{"compound": "CaBi2O4", "space_group": "C2/c", "system": "Ni_Ca defect, 8f position, fractional coordinates 0.21, 0.21, 0.34, synthesis conditions most favouring the defect", "method": "r2SCAN with HSE06 band edges", "formation energy with the Fermi level at midgap [eV]": 0.67}
{"compound": "MnCu2Al3", "space_group": "P4/mmm", "method": "r2SCAN", "bare conduction-electron plasma energy E_p [eV]": 5.55, "lowest bare plasma energy over all polarisations [eV]": 5.29, "lowest volume plasmon energy E_p [eV]": 17.28, "−ε_1/ε_2 at 633 nm": 0.19, "solar absorptance α_s (opaque) [%]": 35, "luminous transmittance of a 10 nm thick film [%]": 17}